Ca4Zn3Sn (space group R-3m), (10-10) surface, 7.5 Å film / hybrid DFT (HSE06) / vacuum work function: 3.0 eV
Ca5Ag2Sb (space group I4/mcm), 121Sb Mössbauer spectrum / DFT (r2SCAN) / isomer shift at Sb nuclei (InSb standard): 1.06 mm/s / Sb quadrupole interaction eQV_zz: -0.77 mm/s / V_zz(Sb): 1.75 ×10²¹ V/m² / asymmetry parameter of the electric field gradient at Sb: 0.00
CeAu2Al2 (space group P4/nmm) / DFT (r2SCAN) / g(E_F): 0.55 per eV per atom
RbBaPTe4 (space group P21/m) / r2SCAN+rVV10 / mean Bader charge on rubidium atoms: 0.81 e / mean Bader charge on barium atoms: 1.42 e / mean Bader charge on phosphorus atoms: -0.21 e / mean Bader charge on tellurium atoms: -0.50 e
Mg2Cd2TeSe3 (space group C2) / r2SCAN+rVV10 with HSE06 band edges / p-type doping limit above the VBM: 0.14 eV / n-type doping limit (E_CBM − E_F): -0.30 eV
KAuZrSe3 (space group P21/m) / r2SCAN+rVV10 / occupied Se 4p band center relative to the valence band maximum: -2.92 eV
KCuFe2Cl8 (space group P-3) / r2SCAN+U+rVV10 shifted to the HSE06 gap / calculated absorption threshold measured from the band-gap energy: 0.01 eV / direct absorption onset at α = 10 μm⁻¹: 1.95 eV / linear absorption coefficient (direct transitions, 589 nm): 30 per μm / ideal PCE at 0.5 μm absorber thickness (direct transitions only): 20.7 %
C6H6S6 (space group P21/c) / r2SCAN+SOC / direction-averaged hole mass m_h (harmonic mean): 3.475 m₀
Na2Sc2USe6 (space group C2/m) / r2SCAN+rVV10 / E_hull: 22 meV/atom / crystal binding energy relative to isolated atoms: 4.73 eV atom⁻¹ / D_calc: 5.00 g/cm³ / formation enthalpy with spin-orbit coupling: -1.735 eV atom⁻¹
ordered Ba0.8Sr0.2O (space group I4/mmm) / hybrid DFT (HSE06) / atomic volume: 20 Å³ per atom
AgTiTeO6 (space group C2/c) / DFT (r2SCAN) / m_e* (DOS): 3.1 m₀ / conduction-band effective DOS at 300 K: 1.3e+20 cm⁻³ / energy offset of the next same-spin conduction band: 0.06 eV / effective mass of holes: 3.1 m₀ / density of states effective mass of holes: 4.1 m₀ / effective DOS N_v (T = 300 K): 2.1e+20 cm⁻³
MnSnOCl2 (space group Cmcm) / r2SCAN+U+rVV10 / CBM effective mass: 0.74 m₀
NbCrP3 (space group Pmc21) / r2SCAN+rVV10 (remark: the magnetic order is undecided) / maximum magnetic moment on an individual atom: 2.06 μ_B / volume magnetization μ_0M: 0.00 T / unsigned degree of spin polarisation at E_F: 0.00 % / E(lowest non-FM order) − E(FM): -1 meV per magnetic atom
RbAu(IO3)4 (space group C2), at a temperature of 600 K / DFT (r2SCAN) / frequency below which phonons contribute 50% of κ_L in 100 nm grains: 31 cm^-1 / frequency below which phonons contribute 90% of κ_L in 100 nm grains: 237 cm^-1
C14H18ClNO3 (space group P-1) / r2SCAN+rVV10 / effective mass of electrons at an angle of 4° to the crystallographic b axis: 6.5 m₀ / effective electron mass at 8° to the c direction: 9.8 m₀
10H-SiC (space group P3m1) / DFT (r2SCAN) (remark: signs depend on the cell's orientation) / second harmonic generation (SHG) coefficient d33: 9.81 pm/V / second harmonic generation (SHG) coefficient d31: -5.76 pm/V / second harmonic generation (SHG) coefficient d22: 0.00 pm/V